| Compound | Space group | System | Method | Remark | Result | measured |
|---|---|---|---|---|---|---|
| tetragonal Ag2Ga2Sn | No. 127 | - | r2SCAN meta-GGA | - | DOS at E_F with SOC 0.35 per eV per atom | - |
| orthorhombic Al3NP2 | No. 21 | - | r2SCAN meta-GGA | - | calculated direct gap E_g,dir 0.706 eV | - |
| orthorhombic YSeBr | No. 59 | - | r2SCAN+rVV10 shifted to the HSE06 gap | - | n (E ∥ a, λ = 589 nm) 2.31; refractive index n along [010] at λ = 589 nm 2.44; refractive index n_c at 589 nm 2.20 | - |
| monoclinic La2InGa2 | No. 12 | - | r2SCAN meta-GGA | - | net spin moment 0.00 Bohr magnetons per atom | - |
| rhombohedral Na4CdAs2 | No. 166 | - | HSE06 hybrid DFT | - | average electron effective mass 0.17 m₀ | - |
| Ba2LaWO6 | C2/m | - | r2SCAN+U | - | first-neighbor distance r(W–O) 1.92 Å; first-neighbor distance r(La–O) 2.37 Å; first-neighbor distance r(Ba–O) 2.74 Å | - |
| rhombohedral AgIrS2 | No. 166 | - | LC-ωPBE | - | calculated direct gap E_g,dir 7.124 eV | - |
| half-Heusler ScPdBi | F-43m | - | r2SCAN meta-GGA | - | shear modulus G 41.3 GPa; Young's modulus 108 GPa; Poisson ratio 0.31; crystallographic density D_x 8.84 g/cm^3; B 96.5 GPa; A_U 0.16 | - |
| trigonal Hg3SnO2F6 | No. 164 | - | r2SCAN+rVV10 | - | effective mass of conduction electrons within the a–b plane 0.51 m₀; electron mass parallel to the c-axis 0.97 m₀ | - |
| monoclinic Ca2ScSbO6 | No. 12 | - | r2SCAN meta-GGA | - | optical permittivity ε_opt 3.87; ionic contribution to the dielectric constant 19.5; RI 1.97; optical anisotropy Δn 0.014; reflectivity below the band gap 0.106; electronic contribution to the polarizability 14.3 Å³ per formula unit | - |
| monoclinic BaNbSbO6 | No. 8 | - | G0W0+BSE | - | exciton binding energy (lowest direct state) 1.333 eV; spectral position of the lowest-energy bright exciton 3.820 eV; BSE refractive index at 589 nm 1.984 | - |
| chalcopyrite copper gallium sulfide | - | - | r2SCAN meta-GGA | - | thermal expansion coefficient along the a axis at 300 K 10.6 10⁻⁶/K; coefficient of linear thermal expansion (CLTE) parallel to b at 300 K 10.6 10⁻⁶/K; coefficient of thermal expansion (CTE) in the c direction at 300 K 6.9 10⁻⁶/K | linear thermal expansion coefficient 7.7 10⁻⁶/K, linear thermal expansion coefficient 6.9 10⁻⁶/K (tetragonal, along c) |
| tetragonal Rb2HgSnTe4 | No. 121 | holes | r2SCAN + spin-orbit coupling | The undoped crystal's own electrons and holes change the coefficient by 10 μV/K or more up to 10¹⁸ per cm³ at 600 K and up to 10¹⁹ at 900 K, and the second set's often at heavier doping and lower temperature too. Those values, of which some even have their sign reversed, hang on the gap, and on giving electrons and holes the same relaxation time. r2SCAN usually makes a gap too narrow. HSE06 gives these bands a gap of 1.00 eV | Seebeck coefficient S at T = 300 K and doping concentration 1e+18 cm⁻³ 496 μV K⁻¹; Seebeck coefficient S at T = 300 K and doping concentration 1e+19 cm⁻³ 306 μV K⁻¹; Seebeck coefficient S at T = 300 K and doping concentration 1e+20 cm⁻³ 154 μV K⁻¹; Seebeck coefficient S at T = 300 K and doping concentration 1e+21 cm⁻³ 52 μV K⁻¹ | - |
| tetragonal CoPtPdCu | No. 99 | up-up-down spin configuration | GGA-PBEsol | doubtful | total energy relative to the calculation initialised with parallel magnetic moments 184.3 meV per Co atom | - |
| trigonal CsLiNpCl6 | No. 163 | - | r2SCAN+rVV10 | - | cell volume per atom 33.3 Å^3/atom | - |
| tetragonal BaAgSi6 | No. 123 | - | DFT-LDA | doubtful: it includes the strain energy of another functional's geometry | formation energy from the elements 0.01 eV per atom | - |
| C8H8O6Zn | C2/c | - | r2SCAN+rVV10 | - | formation energy relative to the convex hull 126 meV atom⁻¹; atomization energy per atom 4.99 eV per atom; crystallographic density D_x 2.09 g/cm^3 | - |
| orthorhombic dicalcium manganate (Ca2MnO4) | No. 55 | (010) surface, 4.6 Å thick | r2SCAN+rVV10 | - | valence band maximum below the vacuum level 4.28 eV | - |
| cubic SrPt3Rh4O12 | No. 204 | - | r2SCAN meta-GGA | - | absorptive part of the interband relative permittivity at 0.5 eV 45; absorptive part of the interband relative permittivity at 0.75 eV 18; absorptive part of the interband relative permittivity at 1 eV 10; absorptive part of the interband relative permittivity at 1.25 eV 5.4; absorptive part of the interband relative permittivity at 1.5 eV 4.0; absorptive part of the interband relative permittivity at 2 eV 5.2 | - |
| orthorhombic HfZrBi | No. 62 | (001) surface, 14.2 Å thick | HSE06 hybrid DFT | - | electron work function 3.42 eV | - |
| rhombohedral Ce3AmZr4O14 | No. 166 | - | r2SCAN+U shifted to the HSE06 gap | - | calculated blueshift of the absorption onset from the bandgap 0.02 eV; direct absorption edge (α = 10 μm⁻¹) 2.57 eV; direct contribution to the absorption coefficient at 589 nm 0.00 per μm; ideal solar cell efficiency for a 0.5 μm thick absorber with direct absorption only 5.6 % | - |
| rhombohedral ordered ScHf0.5Zr0.5 | No. 160 | - | r2SCAN meta-GGA | - | cell volume per atom 23.6 Å^3/atom | - |
| tetragonal Zr2Co | No. 140 | - | PET-OMat-S (machine-learned potential) | - | lowest optical-branch frequency at the BZ center (negative for an imaginary mode) 97.19 cm^-1 | - |
| Mg5Pd6Si | Cmmm | - | r2SCAN meta-GGA | - | shear modulus G 31.6 GPa; Young's modulus 86.6 GPa; Poisson ratio 0.37; crystallographic density D_x 7.13 g/cm^3; B 110 GPa; A_U 4.6 | - |